Calculated properties

At the AM05 level, ilmenite CoTiO$_3$ shows a cell volume V (hexagonal axes) of 297.6 Å³ and a number of formula units Z of 6.

At the PET-MAD-S 1.6 (machine-learned potential) level, NbCu (#123) shows a cell volume V of 29.39 Å³ and a number of atoms in the cell of 2.